Computed values

HSE06 gives C9H12Cu2N8O3 [P-1] a calculated band gap of 3.9 eV.
r2SCAN gives WGe2 [Pnma] (at T = 600 K) a cubic forces at classical thermal displacements percent of harmonic of 17, a four phonon percent of heat carrying phonons scattering of 9 and a tunnelling percent of conductivity of 3.
r2SCAN predicts that Ni3Ir3Ga2 [Pmmm] (remark: metallic, and in good metals electrons carry most of the heat) has a bulk over shear modulus of 3.16, a longitudinal sound speed of 4.85 km/s, a transverse sound speed of 2.29 km/s, a mean sound speed of 2.58 km/s, a Debye temperature of 328 K and a minimum lattice thermal conductivity of 0.96 W/(m K).
HSE06 predicts that BaZnSbF [P4/nmm] has a calculated least direct gap of 0.13 eV.
r²SCAN+rVV10 gives KSb [P212121] an electrons per atom (filled shells, K 3p) of 6.0, a band centre from the valence band top (filled shells, K 3p) of -14.82 eV, an electrons per atom (filled shells, Sb 5s) of 1.7, a band centre from the valence band top (filled shells, Sb 5s) of -8.75 eV, an electrons per atom (filled shells, Sb 5p) of 3.9 and a band centre from the valence band top (filled shells, Sb 5p) of -1.90 eV.
r²SCAN + spin-orbit coupling predicts that C9H15N9OZn [Cc] has a valence spin splitting of 0.00 meV and a conduction spin splitting of 1 meV.
r2SCAN gives TiTa2Nb5 [I4/mmm] an electrons per atom (filled shells, Ti 3d) of 2.8, a band centre from the Fermi level (filled shells, Ti 3d) of -1.20 eV, an electrons per atom (filled shells, Ta 5d) of 4.0, a band centre from the Fermi level (filled shells, Ta 5d) of -1.71 eV, an electrons per atom (filled shells, Nb 4d) of 4.3 and a band centre from the Fermi level (filled shells, Nb 4d) of -1.64 eV.
r2SCAN gives LaAgOSe [P4/nmm] a field gradient Vzz (O) of 0.32 ×10²¹ V/m², a field gradient's asymmetry (O) of 0.00, a quadrupole coupling size (O) of 0.196 MHz, a highest NQR line (O) of 0.059 MHz, a field gradient Vzz (Se) of 9.08 ×10²¹ V/m² and a field gradient's asymmetry (Se) of 0.00.
HSE06 gives chalcopyrite LiInSe2 a calculated band gap of 2.6 eV. Measurements on LiInSe2 (orthorhombic, Pna21) find a band gap of 2.86 eV (direct).
r²SCAN+rVV10 predicts that PbBAsS4 [P21] has an electrons per atom (filled shells, As 4p) of 2.6, an electrons per atom (filled shells, S 3p) of 4.4 and a band centre from the valence band top (filled shells, S 3p) of -2.43 eV.
r2SCAN gives BaMgInSn2 [I-4m2] an absorption of a small sphere in water (400 to 700 nm) of 12 μm²/μm³ and an absorption of a small sphere in water (700 to 1350 nm) of 5.3 μm²/μm³.
r²SCAN+rVV10 gives GaTe monolayer in contact with PdBi2 a unrelaxed work of separation of 0.282 J/m², a spacing of 3.67 Å, a work function of the contact of 3.81 eV and a change of vacuum level on adding the sheet of 0.0737 eV.
r2SCAN gives the (041) surface of CrB-type HfAl [Cmcm] a surface energy of 2.0 J/m2.
r2SCAN predicts that FrGaGe [P-6m2] has a mean Bader basin volume (Fr) of 42.7 Å³, a mean Bader basin volume (Ga) of 24.9 Å³ and a mean Bader basin volume (Ge) of 32.8 Å³.
HSE06 + spin-orbit coupling predicts that holes in NaZnP [P4/nmm] has a highest power factor over relaxation time (300 K) of 26 ×10¹⁰ W/(m K² s), a highest power factor over relaxation time (600 K) of 66 ×10¹⁰ W/(m K² s) and a highest power factor over relaxation time (900 K) of 97 ×10¹⁰ W/(m K² s).
r2SCAN predicts that SnNbO4 [Cm] has an electron Frohlich coupling of 3.16, an electron polaron binding of 234 meV, a hole Frohlich coupling of 3.40, a hole polaron binding of 254 meV, a hole polaron mass of 5.4 m_e and a mean longitudinal polar phonon of 72 meV.